monoclinic PbGeO₄ (space group P2₁/c, no. 14) / WC (remark: doubtful: the cell and its end members may not have kept one structure) / formation energy referenced to the Pa3̄ phases of PbO₂ and GeO₂ -0.403 meV/atom
monoclinic NpO(SO₄) (space group C2/c, no. 15) / r2SCAN+U / E above hull 0.0 meV/atom / ρ_calc 5.17 g/cc
orthorhombic Y₂Co₃RuP₄ (space group C222, no. 21) / r2SCAN / calculated energy band gap 0.00 eV
tetragonal Y₂Ni₃ZnGe₄ (space group P4̄m2, no. 115) / r2SCAN / V/N 16.2 Å³ per atom
GdCd2 (space group P6/mmm) / r2SCAN / worst-axis resistivity scaling figure of merit ρ_0 × λ 18.2 ×10⁻¹⁶ Ω m² / spin polarization of the current 7 %
6H-barium ruthenium trioxide (101̄0) (space group P6₃/mmc, no. 194) / r2SCAN / energy of hydrogen adsorption with the regularized-restored SCAN (r²SCAN) functional -1.023 eV / r2SCAN E_ad(CO) -2.02 eV / ΔE(H*) − ΔE(CO*) computed with r2SCAN 1.00 eV
monoclinic Ca₂V₂O₇(O₂) (space group C2/c, no. 15) / r2SCAN and HSE06 / strongest infrared line wavenumber 757 cm⁻¹ / integrated molar absorption coefficient of the strongest IR band 3100 km/mol / sum of infrared (IR) band intensities 9125 km/mol / maximum polar-mode LO frequency ω_LO 1603 cm⁻¹
tetragonal Zr₂MoRh (space group P4/mmm, no. 123), substitutional Nb on the Mo site, 1-in-8 replacement / MACE-MPA-0 (machine-learned potential) / substitutional energy 0.24 eV